compound & symmetry & system & theory & remark & result \\
\hline
trigonal Ba$_{2}$(BO$_{3}$)Br & P$\bar{3}$m1, #164 & 300 K & r2SCAN meta-GGA & - & lattice thermal conductivity κ$_{L}$ in the a direction 2.2 W/mK; lattice contribution to the b-axis thermal conductivity 2.2 W/mK; lattice thermal conductivity along the c axis 1.1 W/mK \\
cubic Pt$_{2}$Ga$_{2}$O$_{7}$ & Fd$\bar{3}$m, #227 & - & r²SCAN + SOC & - & magnitude of the valence-band spin splitting 0.00 meV; α (VB spin splitting) 0.00 eV Å; spin splitting of the conduction band 0.00 meV; CB spin-splitting coefficient α 0.00 eV Å \\
amorphous Hf–Si–O (16.7 at.% Hf, 16.7 at.% Si and 66.7 at.% O) & - & nickel interstitial & HSE06 hybrid DFT & this method failed its lab check; a learned potential made the glass; the carrier often lies away from the defect & CTL standard deviation across sites, (+3/+2), relative to E$_{VBM}$ 0.32 eV \\
orthorhombic P$_{4}$ON$_{6}$ & Pnnm, #58 & carbon substitutional on nitrogen, 4g, (x, y, z) = (0.1, 0.14, 0), μ$_{i}$ fixed by the compound's decomposition phases & r²SCAN with HSE06 band edges & further charges may be stable & formation energy (E$_{F}$ = E$_{g}$/2) 1.24 eV \\
Cr2AlC MAX phase & P63/mmc & - & r2SCAN meta-GGA & - & ΔE$_{f}$ -0.1 eV/atom \\
hexagonal La$_{3}$CuGeS$_{7}$ & P6$_{3}$, #173 & self-localized electron & r2SCAN meta-GGA & - & E$_{ST}$ 0.11 eV; energy level below the conduction band minimum 0.72 eV; distortion energy E$_{dist}$ 0.61 eV \\
cubic Ag$_{4}$Ru$_{6}$O$_{19}$ & I23, #197 & - & r2SCAN meta-GGA & - & ρ 6.01 g/cm³; energy relative to competing phases 93 meV atom⁻¹; cohesive energy (E$_{coh}$) 4.28 eV/atom; DOS at E$_{F}$ 0.44 per eV per atom \\
trigonal WVSi$_{3}$C$_{5}$ & P3m1, #156 & - & DFT (PBEsol) & - & density of states within about 0.2 eV of the Fermi energy 0.325 states/eV per atom \\
trigonal W$_{2}$Nb$_{4}$C$_{5}$Si & P3m1, #156 & - & r²SCAN+SOC & - & ΔE$_{f}$ -0.2 eV/atom \\
CuMg2O3 & C2/m & - & r2SCAN meta-GGA & - & rigidity modulus 98.7 GPa; Young's modulus of elasticity 244 GPa; Poisson coefficient 0.24; ρ 4.69 g/cm³; hydrostatic bulk modulus 140 GPa; universal elastic anisotropy index 0.91 \\
tetragonal Mg$_{3}$(SO$_{4}$)$_{2}$(OH)$_{2}$ & P4$_{3}$2$_{1}$2, #96 & - & r2SCAN meta-GGA & - & ΔE$_{hull}$ 0.0 meV atom⁻¹; cohesive energy (E$_{coh}$) 4.67 eV/atom; ρ 2.77 g/cm³ \\
tetragonal RbScHf$_{2}$O$_{6}$ & P4/mmm, #123 & - & r2SCAN meta-GGA & - & V/N 15 Å^3/atom \\
CsKBa2Sb2 & P-3m1 & 1 + 1 superlattice & TPSS & - & m$_{h}$* (harmonic average over directions) 0.174 m_e \\
amorphous ZrO$_{2}$/Ni$_{3}$Be interface & - & - & r²SCAN with HSE06 band edges & a learned potential made the glass; doubtful & p-type SBH 3.56 eV \\
ZrNi2ZnAl4 & I4/mmm & - & r2SCAN meta-GGA & - & shortest Ni–Al distance 2.39 Å; shortest Zr–Zn distance 2.82 Å \\
orthorhombic La$_{3}$MoO$_{7}$ & Cmcm, #63 & - & r²SCAN+U & - & largest sphere-integrated spin magnetisation 0.55 μ_B; total energy of the lowest non-AM ordering minus that of the lowest AM ordering -0.5 meV per magnetic atom \\